According to r2SCAN+U, a random solid solution of Zn0.75Co0.25PtF6 (space group No. 148) has a V/N of 12.3 Å3/atom.
According to r2SCAN+rVV10, ZrAc2Cs2Se6 (space group No. 12) has a computed lowest direct bandgap including spin-orbit interaction of 2.22 eV.
According to hybrid DFT (HSE06), BiSn2La (space group No. 123) has a computed band gap of 0.00 eV.
According to DFT (r2SCAN), the (30-1) surface plane of AgTaO3 (silver tantalate) (space group No. 15) has an E_surf of 0.82 J m⁻².
According to DFT (r2SCAN), RhZr8 (space group No. 139) has a worst-axis ρ0λ of 16.7 ×10⁻¹⁶ Ω m².
At the r2SCAN+rVV10 level, Sr4P2Se (space group No. 227) shows a Sr–P nearest-neighbor distance of 3.02 Å and a Sr–Se nearest-neighbor distance of 3.06 Å.
According to DFT (r2SCAN), AuCs3F8 (space group No. 186) has an energy above the convex hull of 26 meV atom⁻¹, a cohesion energy of 3.11 eV per atom, a ρ_calc of 4.87 g/cm^3 and a ΔHf (incl. SOC) of -2.096 eV per atom.
At the DFT (r2SCAN) level, Ca3Ni2Zn2P4 (space group P-3m1) shows a N(EF) of 0.35 per eV per atom.
According to r2SCAN+rVV10, Be2LiRbCl6 (space group No. 148) has an energy above the convex hull of 75 meV atom⁻¹, a cohesion energy of 3.68 eV per atom and a ρ_calc of 2.10 g/cm^3.
At the DFT (r2SCAN) level, GaZn2AgSc4 (space group No. 166) shows a wavelength of the dip in reflectivity of 510 nm and a reflectivity at the bottom of the spectral dip of 46 %.
According to r2SCAN with spin–orbit coupling, Ba5Zr2N6 (space group P-1) has a spin splitting of the valence band of 0.00 meV, a spin-splitting parameter α of the valence band of 0.00 eV Å, a magnitude of the conduction-band spin splitting of 0.00 meV and a linear spin-splitting coefficient of the conduction band of 0.00 eV Å.
At the DFT (r2SCAN) level, Fe2Rh (space group Cmmm) shows a plasma frequency of 4.67 eV, a root-mean-square Fermi velocity of 7.15 ×10⁵ m/s, a figure of merit ρ0λ of 20.5 ×10⁻¹⁶ Ω m², a lowest Drude plasma frequency of 4.52 eV, an ωp,max of 4.80 eV and a resistivity–mean free path product along the best axis of 19.2 ×10⁻¹⁶ Ω m².
According to HSE06 with spin–orbit coupling, Nb3S5 (space group No. 1) has a Seebeck coefficient along the maximum-conductivity direction at zero doping and T = 300 K of 33 uV/K, a Seebeck coefficient along the maximum-conductivity direction at zero doping and T = 600 K of 21 uV/K, a Seebeck coefficient along the maximum-conductivity direction at zero doping and T = 900 K of 33 uV/K, an undoped Seebeck coefficient along the second-best conducting direction at 300 K of -53 uV/K, an undoped Seebeck coefficient along the second-best conducting direction at 600 K of -7 uV/K and an undoped Seebeck coefficient along the second-best conducting direction at 900 K of 27 uV/K.
According to r2SCAN+U, Mo3Fe2O8 (space group No. 186) has a net magnetic moment μ of 0.00 Bohr magnetons per atom.
According to DFT (r2SCAN), a random alloy of Hf2Ge0.25Ni0.75 (space group I4/mcm) has a V/N of 18.2 Å3/atom.
At the DFT (r2SCAN) level, a random solid solution of ZnS0.891Se0.109 (space group No. 216) shows a ΔHf of -0.96 eV per atom.
According to r2SCAN+rVV10 shifted to the HSE06 gap, Y2OCl3 (space group No. 12) has a refractive index n (λ → ∞) of 2.28, a high-frequency relative permittivity of 5.20, a birefringence in the long-wavelength limit of 0.162, a birefringence at a wavelength of 589 nm of 1.040 and a photon energy at which the direct absorption coefficient reaches 1 μm⁻¹ of 1.72 eV.
According to DFT (r2SCAN), Ga3InPd4Ba2 (space group No. 115) has a Ba 5d partial density of states at the Fermi level per eV per Ba atom of 0.53, a Pd 4d partial density of states at the Fermi level per eV per Pd atom of 0.24, an In 5s partial density of states at the Fermi level per eV per In atom of 0.067, an In 5p partial density of states at the Fermi level per eV per In atom of 0.75, a Ga 4s partial density of states at the Fermi level per eV per Ga atom of 0.076 and a Ga 4p partial density of states at the Fermi level per eV per Ga atom of 0.62.
At the r2SCAN+D4 level, the (10-1) surface of AgHgBr3 (space group P21/m) shows an E_surf of 0.14 J m⁻².
According to r2SCAN+U, Li2CaNpBr8 (space group P-1) has a Np local moment of 2.98 μB.
At the hybrid DFT (HSE06) level, PdY7Br12 (space group No. 148) shows a max abs(m) in Y atomic spheres of 0.28 μB.
According to DFT (r2SCAN), IrCo2V (space group No. 123) has a V-site μ_spin magnitude (incl. SOC) of 0.97 μB, a Co-site μ_spin magnitude (incl. SOC) of 1.39 μB, an Ir-site μ_spin magnitude (incl. SOC) of 0.22 μB and a total spin magnetic moment with spin-orbit coupling of 1.70 μB per formula unit.
According to HLE17, Zn3MgS2Se2 (space group No. 35) has an electron band mass of 0.22 m_e.
According to DFT (r2SCAN), Ni2LiP2 (space group No. 139) has a root-mean-square displacement of lithium along the c axis at 298 K of 0.158 Å, a u_rms of Li perpendicular to c at 298 K of 0.151 Å, a root-mean-square displacement of nickel along the c axis at 298 K of 0.080 Å, a u_rms of Ni perpendicular to c at 298 K of 0.080 Å, a root-mean-square displacement of phosphorus along the c axis at 298 K of 0.070 Å and a u_rms of P perpendicular to c at 298 K of 0.078 Å.